According to HSE06, Zr2Nb2Ge3 (No. 12) ((001)-plane biaxial strain: +1.5%) has a calculated bandgap of 0.00 eV.